DFT results

Calculations on cubic perovskite BaMoO3 (under biaxial strain of +2.4% in the (001) plane) with PBEsol+DMFT yield a largest long-lived d-shell local moment in the paramagnetic state of 0.716 μB, an instantaneous d-shell moment (maximum over sites) of 1.835 μB and an effective mass enhancement of 1.739.
Calculations on TiPtSe2Te2 in P-3m1 with PBEsol+DMFT yield a largest long-lived d-shell local moment in the paramagnetic state of 0.128 μB, an instantaneous d-shell moment (maximum over sites) of 1.550 μB and an effective mass enhancement of 1.137.
With PBEsol+DMFT, we obtain for Cr3PtN in P-4m2 a largest long-lived d-shell local moment in the paramagnetic state of 0.894 μB, an instantaneous d-shell moment (maximum over sites) of 2.235 μB and an effective mass enhancement of 1.829.
With PBEsol+DMFT, we obtain for γ-iron disilicide a largest long-lived d-shell local moment in the paramagnetic state of 0.306 μB, an instantaneous d-shell moment (maximum over sites) of 1.601 μB and an effective mass enhancement of 1.349.
With PBEsol+DMFT, we obtain for BaCrNiAs2 in I-4m2 (+3.6% biaxial strain in the (100) plane) a largest long-lived d-shell local moment in the paramagnetic state of 2.500 μB and an instantaneous d-shell moment (maximum over sites) of 3.119 μB.
With PBEsol+DMFT, we obtain for VNiAs in Pnma (+2% uniaxial strain parallel to [100]) a largest long-lived d-shell local moment in the paramagnetic state of 0.293 μB, an instantaneous d-shell moment (maximum over sites) of 1.944 μB and an effective mass enhancement of 1.367.
With PBEsol+DMFT, we obtain for Si substituting for Se (site 4 of 4) in 4H-NbSe2 in P-6m2 (3.12% Si) a largest long-lived d-shell local moment in the paramagnetic state of 0.266 μB and an instantaneous d-shell moment (maximum over sites) of 1.719 μB.
With PBEsol+DMFT, we obtain for Ni2AgS4 in P2/m (using the Pt2AgS4 cell parameters) a largest long-lived d-shell local moment in the paramagnetic state of 0.201 μB, an instantaneous d-shell moment (maximum over sites) of 1.134 μB and an effective mass enhancement of 1.154.
Calculations on BaLaTi2O5 in P4/mmm with PBEsol+DMFT yield a largest long-lived d-shell local moment in the paramagnetic state of 0.187 μB, an instantaneous d-shell moment (maximum over sites) of 1.336 μB and an effective mass enhancement of 1.339.
Calculations on the (100) AgCuF3 surface in Pnma (5.5 Å thick layer) with PBEsol+DMFT yield a largest long-lived d-shell local moment in the paramagnetic state of 0.953 μB and an instantaneous d-shell moment (maximum over sites) of 0.983 μB.
With PBEsol+DMFT, we obtain for IrCo5Ag2 in Amm2 a largest long-lived d-shell local moment in the paramagnetic state of 1.671 μB and an instantaneous d-shell moment (maximum over sites) of 1.885 μB.
With PBEsol+DMFT, we obtain for Nb4WCr in P4/mmm a largest long-lived d-shell local moment in the paramagnetic state of 0.451 μB, an instantaneous d-shell moment (maximum over sites) of 2.007 μB and an effective mass enhancement of 1.201.
Calculations on HfZrTi2As2 in Cmmm with PBEsol+DMFT yield a largest long-lived d-shell local moment in the paramagnetic state of 0.193 μB, an instantaneous d-shell moment (maximum over sites) of 1.638 μB and an effective mass enhancement of 1.173.
With PBEsol+DMFT, we obtain for SrHfPdAs2 in I-4m2 a largest long-lived d-shell local moment in the paramagnetic state of 0.021 μB and an instantaneous d-shell moment (maximum over sites) of 0.730 μB.
With PBEsol+DMFT, we obtain for RhNiAg4 in Pmmm (using the RhPdAg4 cell parameters) a largest long-lived d-shell local moment in the paramagnetic state of 0.679 μB and an instantaneous d-shell moment (maximum over sites) of 1.177 μB.
Calculations on CoAg2Cu in P4/mmm with PBEsol+DMFT yield a largest long-lived d-shell local moment in the paramagnetic state of 1.793 μB and an instantaneous d-shell moment (maximum over sites) of 1.921 μB.